With r2SCAN, we obtain for Bi2GaS4 (P-4m2) a reflectance difference between polarizations at 555 nm of 1 points.